First-principles data

## Co₂FeMnSi₄Th₂ (P4̄m2, no. 115)
r2SCAN results
volumetric mass density: 8.14 g/cm3
formation energy with respect to competing phases: 4 meV per atom
cohesive energy Ec: 5.45 eV/atom
N(EF): 0.34 per eV per atom

## Ag₃AuCa₂Ge₂S₈ (P2, no. 3)
r2SCAN results
volumetric mass density: 4.688 g/cm3
average nearest-neighbor distance: 2.367 angstrom
unit cell dimension a: 6.825 angstrom
b: 7.163 angstrom
c-axis lattice parameter: 7.286 angstrom
conventional unit-cell parameter β: 94.54 degrees

## V6Mo5Ir (Immm)
r2SCAN results
volumetric mass density: 9.56 g/cm3
formation energy with respect to competing phases: 7 meV per atom
cohesive energy Ec: 5.55 eV/atom
N(EF): 0.51 per eV per atom

## glassy silicon boron aluminum oxynitride (Si₀.₄B₀.₃₉Al₀.₂₁O₁.₂₅₈N₀.₂₉₅)
r2SCAN+rVV10 results
remark: a learned potential made the glass
gravimetric density: 2.311 g/cm3
Young's modulus E: 75.917 GPa
mean number of nearest neighbours around a cation: 3.600
average bond length: 1.601 angstrom
formation energy per atom (E_form): -2.434 eV/atom

## AlCu₂O₄Rh (P3̄m1, no. 164)
r2SCAN+U results
volumetric mass density: 6.16 g/cm3
formation energy with respect to competing phases: 31 meV per atom